DFT results

Q: What does r2SCAN+rVV10 give for amorphous tantalum hafnium strontium zirconium oxide (Hf/(Ta+Hf+Sr+Zr) = 0.3, Sr/(Ta+Hf+Sr+Zr) = 0.15, Zr/(Ta+Hf+Sr+Zr) = 0.13) (remark: a learned potential made the glass; this method failed its lab check; its conductivities tend to be low)?
A: The diffuson thermal conductivity (Allen-Feldman) at 300 K is 0.710 W/mK and the thermal diffusivity D at T = 300 K is 0.308 mm²/s.

Task: estimate the r2SCAN+rVV10 result for amorphous In47Zn30Zr23 oxide (remark: a learned potential made the glass; this method failed its lab check; its conductivities tend to be low).
Answer: diffuson thermal conductivity (Allen-Feldman) at 300 K 0.850 W/mK and thermal diffusivity D at T = 300 K 0.334 mm²/s

Q: What does r2SCAN+rVV10 give for amorphous Si₀.₁₆₇B₀.₃₃₃N₀.₅:H (40 at.% H, 1.727 g/cc) (remark: a learned potential made the glass; this method failed its lab check; its conductivities tend to be low)?
A: The diffuson thermal conductivity (Allen-Feldman) at 300 K is 0.626 W/mK and the thermal diffusivity D at T = 300 K is 0.349 mm²/s.

Task: estimate the r2SCAN+rVV10 result for amorphous carbon (3.4 g/cc) (remark: a learned potential made the glass; the glass is under strong stress; this method failed its lab check; its conductivities tend to be low).
Answer: diffuson thermal conductivity (Allen-Feldman) at 300 K 2.78 W/mK and thermal diffusivity D at T = 300 K 1.43 mm²/s

Task: estimate the r2SCAN+rVV10 result for amorphous zirconium tantalum niobium germanium oxide (Ta/(Zr+Ta+Nb+Ge) = 0.28, Nb/(Zr+Ta+Nb+Ge) = 0.27, Ge/(Zr+Ta+Nb+Ge) = 0.1) (remark: a learned potential made the glass; this method failed its lab check; its conductivities tend to be low).
Answer: diffuson thermal conductivity (Allen-Feldman) at 300 K 0.812 W/mK and thermal diffusivity D at T = 300 K 0.354 mm²/s

Task: estimate the r2SCAN+rVV10 result for amorphous SiLaZrON (19.8 at.% Si, 11.7 at.% La, 7.4 at.% Zr, 39.8 at.% O and 21.4 at.% N) (remark: a learned potential made the glass; this method failed its lab check; its conductivities tend to be low).
Answer: diffuson thermal conductivity (Allen-Feldman) at 300 K 0.726 W/mK and thermal diffusivity D at T = 300 K 0.352 mm²/s